amorphous Te0.66As0.21Ga0.13 by HSE06 (remark: a learned potential made the glass) => calculated band gap (tail states excluded) 1.300 eV
amorphous Te0.76As0.24 by HSE06 (remark: a learned potential made the glass) => calculated band gap (tail states excluded) 1.178 eV
amorphous S0.421Ge0.33Sb0.13Se0.119 by r2SCAN+D3 (remark: a learned potential made the glass) => calculated band gap (tail states excluded) 1.699 eV
amorphous Ge37Ga13S37.5Te12.5 by HSE06 (remark: a learned potential made the glass) => calculated band gap (tail states excluded) 1.927 eV
amorphous Sb19Se40.5Te40.5 by HSE06 (remark: a learned potential made the glass) => calculated band gap (tail states excluded) 1.199 eV